First-principles data

## Fd-3m ZrMo2(100) on P2/c YTaO4(001)
r²SCAN+rVV10 results
minimum interfacial distance: 2.13 angstrom
potential step due to the interface dipole: -0.62 eV

## KTaO3–Ba0.5Pb0.5SnO3 heterointerface, (001) orientation, at the in-plane lattice constant of KTaO3
a dielectric-dependent hybrid + SOC results
Ev(KTaO3) - Ev(Ba0.5Pb0.5SnO3): -0.300 eV
theoretical bandgap of KTaO3: 3.775 eV
theoretical bandgap of Ba0.5Pb0.5SnO3: 3.159 eV

## chalcopyrite CdGeAs2
r²SCAN + SOC results
remark: The undoped crystal's own electrons and holes change the coefficient by 10 μV/K or more up to 10¹⁹ per cm³ at 600 K and up to 10¹⁹ at 900 K, and the second set's often at heavier doping and lower temperature too. Those values, of which some even have their sign reversed, hang on the gap, and on giving electrons and holes the same relaxation time. r2SCAN usually makes a gap too narrow. HSE06 gives these bands a gap of 0.52 eV
ratio of electrical conductivity to relaxation time at 300 K without doping: 0.044 ×10¹⁸ per Ω m s
ratio of electrical conductivity to relaxation time at 600 K without doping: 0.41 ×10¹⁸ per Ω m s
ratio of electrical conductivity to relaxation time at 900 K without doping: 1.1 ×10¹⁸ per Ω m s

## La3Ru2Ge3 (#12)
PBEsol+DMFT results
theoretical bandgap: 0.00 eV

## Al2Se3 (#109)
r²SCAN+rVV10 results
theoretical bandgap: 2.99 eV
experiment: Al2Se3 (wurtzite, P63mc): band gap 3.1 eV (298 K)

## Ca2CdZnSe4 (Fmm2)
DFT (PBEsol) results
median photon energy hν for optical transitions: 4.985 eV

## NiSi2O5 (P1)
r²SCAN+U results
heat of formation: -2.60 eV per atom

## Cs4CaSn3Br12 (#229)
r²SCAN+rVV10 results
effective mass of electrons: 0.29 m_e